Computed values

Formula & Space group & Theory & Result \\
\hline
CsRbVS$_{3}$ & C2/m & r2SCAN+rVV10 & cesium 5p occupation number per atom 6.0; barycentre of the filled part of the Cs 5p band referenced to the valence band edge E$_{v}$ -8.66 eV; rubidium 4p occupation number per atom 6.0; barycentre of the filled part of the Rb 4p band referenced to the valence band edge E$_{v}$ -11.13 eV; vanadium 3d occupation number per atom 3.8; barycentre of the filled part of the V 3d band referenced to the valence band edge E$_{v}$ -2.68 eV \\
Nb$_{5}$VMo$_{4}$ & P4/mmm & r²SCAN & niobium 4d occupation number per atom 4.2; band center ε_4d − E$_{F}$ of occupied Nb states -2.07 eV; vanadium 3d occupation number per atom 3.8; band center ε_3d − E$_{F}$ of occupied V states -1.45 eV; molybdenum 4d occupation number per atom 5.3; band center ε_4d − E$_{F}$ of occupied Mo states -2.02 eV \\
Ba$_{2}$AcPuO$_{6}$ & P2$_{1}$/c & r2SCAN+U & barium 5p occupation number per atom 5.9; barycentre of the filled part of the Ba 5p band referenced to the valence band edge E$_{v}$ -11.17 eV; actinium 6d occupation number per atom 1.2; barycentre of the filled part of the Ac 6d band referenced to the valence band edge E$_{v}$ -2.40 eV; actinium 5f occupation number per atom 0.5; barycentre of the filled part of the Ac 5f band referenced to the valence band edge E$_{v}$ -1.80 eV \\
orthorhombic Cs2GaKP2 & Ibam & r2SCAN+rVV10 & gallium 4p occupation number per atom 2.0; phosphorus 3p occupation number per atom 4.3; barycentre of the filled part of the P 3p band referenced to the valence band edge E$_{v}$ -1.29 eV \\
HgV$_{2}$Te$_{4}$ & C2/m & r2SCAN+rVV10 & mercury 5d occupation number per atom 10; band center ε_5d − E$_{F}$ of occupied Hg states -6.73 eV; vanadium 3d occupation number per atom 3.9; band center ε_3d − E$_{F}$ of occupied V states -1.46 eV; tellurium 5s occupation number per atom 1.9; band center ε_5s − E$_{F}$ of occupied Te states -11.16 eV \\
K$_{2}$BaUF$_{8}$ & I$\bar{4}$m2 & r2SCAN+U & uranium 5f occupation number per atom 2.6; barycentre of the filled part of the U 5f band referenced to the valence band edge E$_{v}$ -1.02 eV; fluorine 2p occupation number per atom 5.6; barycentre of the filled part of the F 2p band referenced to the valence band edge E$_{v}$ -4.22 eV \\
TlTaPS5 & C2/m & r2SCAN+rVV10 & thallium 6s occupation number per atom 2.0; barycentre of the filled part of the Tl 6s band referenced to the valence band edge E$_{v}$ -4.79 eV; thallium 6p occupation number per atom 0.8; tantalum 5d occupation number per atom 3.7; phosphorus 3p occupation number per atom 2.8; sulfur 3p occupation number per atom 4.4 \\
TlYSn2Br8 & P2/m & r2SCAN+rVV10 & thallium 6s occupation number per atom 2.0; barycentre of the filled part of the Tl 6s band referenced to the valence band edge E$_{v}$ -3.54 eV; thallium 6p occupation number per atom 0.9; yttrium 4d occupation number per atom 1.7; tin 5s occupation number per atom 2.0; barycentre of the filled part of the Sn 5s band referenced to the valence band edge E$_{v}$ -5.13 eV \\